Simulation summary

KAg$_{2}$NbSe$_{4}$ in I$\bar{4}$2m / r2SCAN+rVV10 / cell volume (16 atoms) 435.7 Å³ / volume per atom 27.23 Å³
Cu$_{2}$GaFeO$_{4}$ in P$\bar{6}$m2 / DFT (PBEsol) (remark: doubtful) / conventional cell volume (Z = 2) 164.8 Å³
Mg3ZnSi2 in Pn-3m / hybrid DFT (HSE06) / volume of the conventional unit cell (12 atoms) 242.8 Å³ / volume per atom 20.24 Å³
In$_{3}$Ga$_{2}$AlAs$_{6}$ in C2 / DFT (PBEsol) / volume of the conventional unit cell 607.7 Å³ / number of atoms in the cell 24
zinc-blende BP in F$\bar{4}$3m / DFT (PBE) / unit cell volume (Z = 4) 94.29 Å³
L21 Cu2ZnAl in Fm-3m / DFT (r2SCAN) / volume of the unit cell (16 atoms) 202.1 Å³
ThO$_{2}$ in Fm$\bar{3}$m / DFT (PBEsol) / volume of the conventional unit cell (12 atoms) 172.1 Å³
C$_{13}$H$_{6}$S$_{12}$ in P$\bar{1}$ / rVV10 / volume of the unit cell 927.1 Å³ / number of formula units Z 2
W$_{2}$Mo$_{2}$SeS$_{7}$ in P1 / HSE06+D3(BJ) / volume of the conventional unit cell 203.5 Å³ / number of formula units Z 1
Mg$_{2}$AgGaSe$_{4}$ in I$\bar{4}$2m / DFT (LDA) / volume of the unit cell 397.0 Å³ / number of formula units Z 2
MgMo$_{2}$O$_{7}$ in P2$_{1}$/c / hybrid DFT (HSE06) / volume of the conventional unit cell 650.0 Å³ / number of formula units Z 4 / volume per atom 16.25 Å³
ordered HgSe$_{0.5}$S$_{0.5}$ in Cmmm / hybrid DFT (HSE06) / unit-cell volume (16 atoms) 466.2 Å³ / volume per atom 29.14 Å³
FeB-type TiSi in Pnma / DFT (PBEsol) / unit cell volume 116.4 Å³ / number of formula units Z 4
Y3ZnCd2In6 in C2/m / MACE-MPA-0 (machine-learned potential) / conventional cell volume 580.4 Å³ / number of formula units Z 2
SrBiBS$_{4}$ in C2/m / DFT (r2SCAN) / cell volume V (Z = 4) 665.9 Å³ / volume per atom 23.78 Å³
Pd$_{2}$NiSi in Pnma / DFT (r2SCAN) / unit cell volume (Z = 4) 213.3 Å³
BaZnOS in Cmcm / HSEsol / cell volume 301.9 Å³ / number of formula units Z 4 / volume per atom 18.87 Å³
FePt in R$\bar{3}$m / DFT (PBE) / unit cell volume (hexagonal axes) 84.94 Å³ / number of atoms in the cell 6
BeMg$_{3}$SeTe$_{3}$ in Cm / DFT (r2SCAN) / unit cell volume (16 atoms) 462.8 Å³
W$_{5}$Mo$_{2}$N$_{7}$ in P$\bar{6}$m2 / DFT (PBEsol) / volume of the unit cell 140.9 Å³ / number of atoms in the cell 14
NaCl-type InP / HSE12s / unit-cell volume 163.8 Å³ / number of formula units Z 4 / volume per atom 20.47 Å³
W$_{2}$KrTe$_{4}$ in P$\bar{3}$m1 / DFT (r2SCAN) / unit cell volume 208.0 Å³ / number of formula units Z 1
SrAgO$_{2}$ in C2/m / r2SCAN+D3(BJ) / unit cell volume (16 atoms) 243.0 Å³
FeOsO$_{4}$ in P2/c / DFT (r2SCAN) / conventional cell volume (12 atoms) 125.0 Å³